r2SCAN with HSE06 band edges gives Mn_Ga in AgCd2GaS4 in No. 31 (in the growth that favours it most) a formation energy at the VBM for charge state -1 of 1.54 eV.
r2SCAN with HSE06 band edges gives Ho vacancy in HoAl3(BO3)4 in R32 (in the growth that favours it most) a formation energy at the VBM for charge state +1 of 4.40 eV, a formation energy at the VBM for charge state -2 of 8.63 eV and a formation energy at the VBM for charge state -3 of 11.41 eV.
r2SCAN with HSE06 band edges predicts that Cl_O in Sr2Bi2O7 in No. 74 (site 8h at 0 0.09 0.27, in equilibrium with the phases into which the crystal would decompose) (remark: further charges may be stable) has a formation energy at the VBM for charge state 0 of 2.00 eV.
r2SCAN with HSE06 band edges gives Bi on Ba's site in Ba2BiSbO6 in C2/m (in the growth that favours it most) (remark: further charges may be stable) a formation energy at the VBM for charge state 0 of 1.52 eV.
r2SCAN with HSE06 band edges gives Pb_Bi in AgBiCr2O8 in No. 82 (in equilibrium with the phases into which the crystal would decompose) (remark: By its imaginary polar vibration the perfect crystal would distort at 0 K, and these numbers are for the undistorted form) a formation energy at the VBM for charge state -1 of 1.96 eV.
r2SCAN with HSE06 band edges predicts that C_O in CaAs2O6 in No. 162 (in the growth that favours it most) (remark: further charges may be stable) has a formation energy at the VBM for charge state +4 of -4.29 eV, a formation energy at the VBM for charge state +1 of 3.21 eV, a formation energy at the VBM for charge state 0 of 6.15 eV and a formation energy at the VBM for charge state -1 of 10.36 eV.
r2SCAN with HSE06 band edges gives Cl_O in Ba3Bi2(PO4)4 in No. 15 (site 8f at 0.07 0.09 0.05, in the growth that favours it most) a formation energy at the VBM for charge state +1 of -1.30 eV, a formation energy at the VBM for charge state 0 of 2.58 eV and a formation energy at the VBM for charge state -1 of 6.98 eV.
r2SCAN+rVV10 with HSE06 band edges gives N_S in BaLaAgSe2S in No. 63 (in the growth that favours it most) a formation energy at the VBM for charge state +3 of 4.48 eV, a formation energy at the VBM for charge state +1 of 3.94 eV, a formation energy at the VBM for charge state 0 of 3.82 eV and a formation energy at the VBM for charge state -1 of 4.27 eV.
r2SCAN with HSE06 band edges gives Co_Cu in Cu2InAlSe4 in No. 121 (in the growth that favours it most) (remark: further charges may be stable) a formation energy at the VBM for charge state +1 of -0.50 eV and a formation energy at the VBM for charge state 0 of 0.46 eV.
r2SCAN with HSE06 band edges gives H_i in FeGa3 in No. 136 (in the growth that favours it most) (remark: further charges may be stable) a formation energy at the VBM for charge state +1 of 0.41 eV, a formation energy at the VBM for charge state 0 of 1.31 eV and a formation energy at the VBM for charge state -1 of 2.04 eV.
r2SCAN with HSE06 band edges predicts that Na on Ba's site in NiAs-type BaO in P63/mmc (in the growth that favours it most) (remark: further charges may be stable) has a formation energy at the VBM for charge state +1 of 0.51 eV.
r2SCAN with HSE06 band edges gives La_Ca in Ca3HfZr2N6 in No. 12 (site 2a at 0 0 0, in the growth that favours it most) a formation energy at the VBM for charge state +1 of -1.39 eV and a formation energy at the VBM for charge state 0 of 0.02 eV.
r2SCAN+rVV10 with HSE06 band edges predicts that Ge on S's site in orthorhombic GeS in Pnma (in the growth that favours it most) (remark: further charges may be stable) has a formation energy at the VBM for charge state +2 of 1.40 eV, a formation energy at the VBM for charge state +1 of 1.70 eV, a formation energy at the VBM for charge state 0 of 1.95 eV, a formation energy at the VBM for charge state -1 of 2.68 eV and a formation energy at the VBM for charge state -2 of 3.36 eV.
r2SCAN+rVV10 with HSE06 band edges gives N_S in GeSb4S7 in No. 11 (site 2e at 0.26 0.25 0.46, in the growth that favours it most) a formation energy at the VBM for charge state +1 of 1.94 eV, a formation energy at the VBM for charge state 0 of 2.58 eV and a formation energy at the VBM for charge state -1 of 2.98 eV.
r2SCAN with HSE06 band edges gives F_O in anatase TiO2 in No. 141 (in the growth that favours it most) (remark: further charges may be stable) a formation energy at the VBM for charge state +1 of -3.47 eV and a formation energy at the VBM for charge state 0 of 0.17 eV.
r2SCAN+rVV10 with HSE06 band edges gives Cr on Ti's site in Ba3TiS5 in I4/mcm (in the growth that favours it most) a formation energy at the VBM for charge state +2 of 0.15 eV, a formation energy at the VBM for charge state +1 of -0.07 eV, a formation energy at the VBM for charge state 0 of 0.14 eV, a formation energy at the VBM for charge state -1 of 1.49 eV and a formation energy at the VBM for charge state -2 of 3.66 eV.